{"formula": "InGeTe", "sg": "R-3m", "xc": "r2SCAN+rVV10", "magnetic moment per atom [μB per atom]": 0.00}
{"formula": "CaMg2Ag2Ge3", "sg": "P-4m2", "xc": "r2SCAN", "magnetic moment per atom [μB per atom]": 0.00}